ScCrN2 (R-3m), at 600 K | r2SCAN | lattice thermal conductivity 19 W/mK | κ$_L$ (isotopically pure) 19 W/mK | lattice thermal conductivity of a polycrystal with 100 nm grains 13 W/mK | lattice thermal diffusivity α$_L$ 5.0 mm²/s | ρc_v 3.80 MJ/(m³ K) | specific-heat-weighted anharmonic phonon linewidth in percent of frequency 1.6
VCr2Pt9 (P4/mmm) | r2SCAN + SOC | orbital moment μ$_L$ of Cr for spins parallel to the c axis 0.107 μ_B | local orbital moment on Cr for spin quantisation along the a axis 0.111 μ_B
orthorhombic CsTmCoS$_3$ (Cmcm, No. 63), 300 K | r2SCAN+rVV10 | median mean free path of heat carriers 19 nm | v$_{median}$ of heat-carrying phonons 1.7 km s⁻¹ | κ-weighted median phonon relaxation time 12 ps
monoclinic Pb$_2$YTaO$_6$ (C2/m, No. 12) | r2SCAN + SOC | SOC-corrected r2SCAN band gap 2.18 eV
tetragonal ordered Hf$_{0.5}$Zr$_{1.5}$Cu (P4mm, No. 99) | mBEEF | average volume per atom 18.8 A^3/atom
monoclinic LaScMn$_2$Si$_2$C (Cm, No. 8) | r2SCAN | average volume of lanthanum atoms by Bader partitioning 20.4 Å³ | average volume of scandium atoms by Bader partitioning 11.9 Å³ | average volume of manganese atoms by Bader partitioning 13.1 Å³ | average volume of silicon atoms by Bader partitioning 22.0 Å³ | average volume of carbon atoms by Bader partitioning 15.0 Å³
monoclinic Pt$_3$Si | PBEsol | electronic DOS in a window of about ±0.2 eV centered on the Fermi energy 0.214 states/eV per atom
Pb5O4(SO4) (P21/c) | r2SCAN shifted to the HSE06 gap | refractive index n (λ → ∞) 2.13 | electronic part of the relative permittivity (ε$_{el}$) 4.52 | index of refraction at 589 nm 2.21 | birefringence Δn at long wavelengths 0.037 | double refraction for 589 nm light 0.042 | Abbe number V$_d$ 17